Simulation summary

DFT-r2SCAN run on Ni3AuAs8 (space group R-3, #148) finished: unit cell volume (hexagonal axes) = 605.2 Å³, number of atoms in the cell = 36
DFT-r2SCAN run on AgInSe2 (space group P3m1, #156) finished: unit cell volume = 113.6 Å³, number of formula units Z = 1
DFT-HSE06 run on La2AlInO6 (space group R-3, #148) finished: unit cell volume (hexagonal axes) = 371.4 Å³, number of formula units Z = 3
DFT-HSE06 run on FeCu4S4 (space group I-42m, #121) finished: unit cell volume = 309.6 Å³, number of atoms in the cell = 18
DFT-PBEsol run on AgAuAl (space group Amm2, #38) finished: unit cell volume = 385.0 Å³, number of atoms in the cell = 24
r2SCAN+rVV10 run on Mg2SnMoSe6 (space group R-3m, #166) finished: unit cell volume (hexagonal axes) = 756.0 Å³, number of formula units Z = 3
vdW-DF2 run on PtCo3SiGe3 (space group Pm, #6) finished: unit cell volume = 123.8 Å³, number of atoms in the cell = 8
DFT-PBEsol run on Sr3CaO4 (space group Pm-3m, #221) finished: unit cell volume = 128.5 Å³, number of formula units Z = 1
r2SCAN+rVV10 run on PtTe (space group R-3m, #166) finished: unit cell volume (hexagonal axes, 12 atoms) = 276.8 Å³
r2SCAN-L run on CoSn2 (space group Fm-3m, #225) finished: unit cell volume (Z = 4) = 235.4 Å³
DFT-PBE run on NaNbN2 (space group R-3m, #166) finished: unit cell volume (hexagonal axes) = 145.2 Å³, number of formula units Z = 3, volume per atom = 12.10 Å³
revPBE run on RhSn2 (space group I4/mcm) finished: unit cell volume (12 atoms) = 247.0 Å³, volume per atom = 20.58 Å³
MS-PBEl run on Ti6In2P (space group P-62m, #189) finished: unit cell volume = 159.1 Å³, number of atoms in the cell = 9
r2SCAN+rVV10 run on GaAl4As5 (space group Imm2, #44) finished: unit cell volume = 453.6 Å³, number of formula units Z = 2, volume per atom = 22.68 Å³
DFT-r2SCAN run on Al2Si2SO5 (space group Cm, #8) finished: unit cell volume (20 atoms) = 235.1 Å³
DFT-r2SCAN run on HgGa (space group Aem2, #39) finished: unit cell volume = 367.9 Å³, number of atoms in the cell = 16